Computed values

Calculations on a B dopant on a C site in 8H-carborundum (on the 2b lattice site, (x, y, z) = (1/3, 2/3, 0.22)) with DFT-HSE06 yield a FWHM at 300 K of the luminescence from electron capture by a centre of charge 0 of 0.51 eV. With r²SCAN with HSE06 band edges, we obtain for Cr on Pt's site in PtIn6Ge2O9 (Fm-3m) a FWHM at 300 K of the luminescence from electron capture by a centre of charge 0 of 0.39 eV.